Computed values

cubic Zn4TeO3 [P-43m] | DFT (PBEsol) | density ρ 6.036 g/cm³ | average nearest-neighbor distance 2.103 angstrom | unit-cell parameter a 4.936 angstrom | average nearest-neighbor distance around Te (CN = 4) 2.461 angstrom | average nearest-neighbor distance around O (CN = 4) 2.052 angstrom
rhombohedral Mn3ZrF6 [R-3m] | r2SCAN+U | density ρ 2.05 g/cm³ | energy above the convex hull of competing phases 432 meV/atom
hexagonal MgTiB [P63/mmc], spin polarisation off | r2SCAN meta-GGA | density ρ 3.17 g/cm³ | cohesive energy (E_coh) 4.72 eV/atom | D(EF) 0.37 per eV per atom
orthorhombic Ag2SeS4 [Fmm2] | DFT (PBE) | density ρ 3.17 g/cm³ | energy above the convex hull of competing phases 30 meV/atom | cohesive energy (E_coh) 2.85 eV/atom